{"compound": "B2 IrAl", "space_group": "Pm-3m", "method": "DFT (PBEsol)", "remark": "doubtful", "density of states within about 0.2 eV of the Fermi level [states/eV per atom]": 0.268}